First-principles data

CrH2F2 [C2/m]
functional: r2SCAN with spin–orbit coupling
orbital moments (spins along [−0.73 0 1], Cr): -0.033 μB

FeCo2RhN [P4/mmm]
functional: r2SCAN with spin–orbit coupling
orbital moments (spins along a, N): 0.003 μB

CrMn2B4 [Immm]
functional: r2SCAN with spin–orbit coupling
orbital moments (spins along a, Cr): -0.012 μB
orbital moments (spins along b, Cr): -0.012 μB

Cr3PdN [P-4m2]
functional: r2SCAN with spin–orbit coupling
orbital moments (spins along c, Pd): -0.001 μB
orbital moments (spins along a, Pd): 0.002 μB

Ti6Mn5Rh [Immm]
functional: r2SCAN with spin–orbit coupling
orbital moments (spins along b, Rh): 0.011 μB

Sr4CrMoO8 [C2/m]
functional: r2SCAN with spin–orbit coupling
orbital moments (spins along [1 0 −0.97], Cr): -0.025 μB
orbital moments (spins along [1 0 −0.97], Mo): -0.055 μB
orbital moments (spins along b, Cr): -0.028 μB
orbital moments (spins along b, Mo): -0.054 μB

NbCrGe [Pnma]
functional: r2SCAN with spin–orbit coupling
orbital moments (spins along c, Nb): -0.007 μB
orbital moments (spins along a, Nb): -0.004 μB

HfFeB3 [Cmcm]
functional: r2SCAN with spin–orbit coupling
orbital moments (spins along c, Fe): 0.059 μB
orbital moments (spins along [1 −0.08 0], Fe): 0.076 μB